At the AK13 level, wolframite-type scandium tantalate (space group P2/c, No. 13) shows a direction-averaged optical dielectric constant of 4.633 and a n<sub>avg</sub> (long-wavelength limit, mean over directions) of 2.152.
At the DFT-PBEsol level, rutile HfO2 (space group P42/mnm) shows a direction-averaged optical dielectric constant of 4.723, a n<sub>avg</sub> (long-wavelength limit, mean over directions) of 2.173 and a n<sub>e</sub> − n<sub>o</sub> of 0.134. Measurements on HfO2 (phase not stated) find an electronic permittivity of 4 (from refractive index squared) and a refractive index of 1.95 (infrared).